Pt3AuZn2 (#123)
functional: HISS
volume of the unit cell: 88.97 Å³
number of formula units Z: 1

MgTlBi (#62)
functional: r2SCANh
volume of the unit cell: 358.3 Å³
number of formula units Z: 4

InCu (P63/mmc)
functional: DFT (PBEsol)
unit cell volume (Z = 2): 73.06 Å³

HgBO2 (#5)
functional: hybrid DFT (HSE06)
volume of the unit cell: 286.2 Å³
number of atoms in the cell: 16

Nb2Ir2GaSb (#122)
functional: DFT (PBEsol)
volume of the unit cell (24 atoms): 447.8 Å³

Lu2Bi2Hf3S12 (#12)
functional: r2SCAN+rVV10
volume of the unit cell (38 atoms): 954.6 Å³
volume per atom: 25.12 Å³

LaPdGa3 (#119)
functional: PET-OMat-S (machine-learned potential)
unit cell volume: 201.1 Å³
number of atoms in the cell: 10

TiRu3B2 (#12)
functional: DFT (r2SCAN)
unit cell volume: 808.6 Å³
number of atoms in the cell: 72

ZrBi2 (#62)
functional: DFT (r2SCAN)
conventional cell volume (12 atoms): 323.9 Å³

CoFeNi6 (Cmmm)
functional: SevenNet-0 (machine-learned potential)
unit cell volume (Z = 4): 350.0 Å³

ordered W0.5Mo0.5SSe (#156)
functional: GFN1-xTB (tight binding)
cell volume V: 109.9 Å³
number of atoms in the cell: 6
volume per atom: 18.31 Å³

Cd3Hg2Te5 (#119)
functional: PET-OMat-S (machine-learned potential)
unit-cell volume: 732.9 Å³
number of formula units Z: 2
volume per atom: 36.65 Å³